According to r²SCAN+U, the strontium lanthanum manganese oxide SrLa3Mn4O12 (Im-3m) has a reflectance (450 nm) of 5 %, a reflectance (550 nm) of 18 %, a reflectance (633 nm) of 23 % and a reflectance (650 nm) of 24 %.
At the DFT (r2SCAN) level, Pd5PtIn6 intermetallic (Cmmm) shows a volume of 17 Å³ per atom.
At the DFT (r2SCAN) level, Rb2Bi2(SeO3)3F2 (Cm) shows a gap slope with pressure of 80.5 meV/GPa, a computed gap slope with log volume of -3.20 eV, a computed least direct gap slope with log volume of -2.68 eV and a hydrostatic bulk modulus of 39.7 GPa.
According to DFT (r2SCAN), the plutonium carbide Pu2C3 (I-43d) has a mean Bader charge (Pu) of 1.53 e and a mean Bader charge (C) of -1.02 e.
In the lab, unstrained C (diamond, Fd-3m) shows a highest zone-centre phonon of 1332 cm⁻¹ (single crystal, Raman). At the DFT (LDA) level, rhombohedral graphite (C) (R-3m) (strained +2.25% in shear between [1-100] and [11-20]) (remark: without LO-TO splitting) shows a highest zone-center phonon frequency of 1603 cm⁻¹.
At the Boltzmann equation in r²SCAN level, the calcium iron rhenium oxide Ca3Fe2Re2O12 (P1) (remark: without scattering by electrons or spins) shows a ratio of the best direction's lattice thermal conductivity to the worst's at 300 K by the Boltzmann equation in r2SCAN of 1.13, a lattice thermal conductivity in its worst direction at 300 K by the Boltzmann equation in r2SCAN of 2.96 W/(m K) and a mean lattice thermal conductivity in r2SCAN at 300 K of 3.16 W/(m K).
At the DFT (r2SCAN) level, ZrCo2Ga3 intermetallic (P6/mmm) shows a shear modulus of 90.4 GPa, a Young's modulus of 226 GPa, a Poisson ratio of 0.25, a density of 8.10 g/cm³, a hydrostatic bulk modulus of 150 GPa and a universal anisotropy index of 0.16.
At the SCAN+rVV10 level, the scandium bismuth phosphide Sc6Bi2P (P-62m) shows a density of states within about 0.2 eV of the Fermi level of 1.135 states/eV per atom.
At the hybrid DFT (HSE06) level, the potassium bismuth tin fluoride KBiSn2F8 (P2/m) shows a computed least direct gap of 4.05 eV, a computed band gap with spin-orbit coupling of 3.30 eV and a computed least direct gap with spin-orbit coupling of 3.30 eV.
At the r²SCAN+rVV10 with HSE06 band edges level, Br_i in barium thorium bromide BaThBr6 (Pmma) (at the chemical potential limit most favorable to the defect) shows a formation energy with Fermi level in mid gap of 1.93 eV.
At the DD-RSH-CAM level, Zr on Mg's site in MgZrN2 (R-3m) shows a transition level above valence band (+2/+1) of 2.22 eV, a transition level below conduction band (+2/+1) of 0.01 eV, a transition level above valence band (+1/0) of 2.23 eV and a transition level below conduction band (+1/0) of 0.00 eV.
At the HSE03 level, a (010) slab of calcium copper gallium germanide CaCu2GaGe (Imm2) (12.2 Å thick film) (remark: doubtful: it includes the strain energy of another functional's geometry) shows a surface energy of 1.1 J/m².
According to PET-OMat-S (machine-learned potential), cubic double perovskite Sr2AlTaO6 (uniaxial strain ∥ [001]: +1.2%) has an energy relative to the unstrained cell of 1.154 meV/atom and a uniaxial stress, positive in tension of 2.479 GPa.
When GaS (P63/mmc) is measured, the formation enthalpy is -209.3 kJ/mol (298 K). At the r²SCAN0 level, hexagonal GaS shows a formation energy of -0.8 eV per atom.
According to DFT (r2SCAN), Ti5WCo4 (P4/mmm) has a states at Fermi level with spin-orbit coupling of 0.65 per eV per atom and a cohesive energy with spin-orbit coupling of 5.23 eV/atom.
At the DFT (r2SCAN) level, Pd3Zn2 intermetallic (P4/mmm) shows a bulk modulus of 164 GPa.
According to DFT (r2SCAN), Co2RhAl3 (P4/mmm) has a log moment slope with log volume of 2.93 and a hydrostatic bulk modulus of 192 GPa.
At the optB86b-vdW level, TaTi3Sb2P2 (P3m1) shows a density of states within about 0.2 eV of the Fermi level of 0.416 states/eV per atom.
At the r²SCAN shifted to the HSE06 gap level, Gd2Zr2O5Se2 (I4/mmm) shows a refractive index at long wavelengths of 2.31, an electronic permittivity of 5.34, a refractive index at 589 nm of 2.42, a birefringence at long wavelengths of 0.008, a birefringence at 589 nm of 0.021 and an onset of direct absorption at 1 per μm of 3.03 eV.
According to SevenNet-l3i5 (machine-learned potential), tetragonal Heusler FeRh2Sb has a lowest optical phonon at the zone centre (negative if imaginary) of 52.18 cm⁻¹.
According to DFT-PBEsol, L10 MnNi (P4/mmm) (remark: doubtful: it relaxed to a cell whose proportions differ from the given one's by over 8%) has a formation energy of -0.1 eV per atom.
According to r²SCAN+U, the barium nickel chloride BaNi2Cl6 (P-1) (remark: the magnetic order is undecided) has a net magnetic moment of 0.4 μB per atom.
According to DFT (r2SCAN), Cu3Sn intermetallic (I4/mmm) has a resistivity times mean free path along worst axis of 10.2 ×10⁻¹⁶ Ω m².
At the DFT (r2SCAN) level, AgAuSn4 intermetallic (I-4m2) shows a volume of 24 Å³ per atom.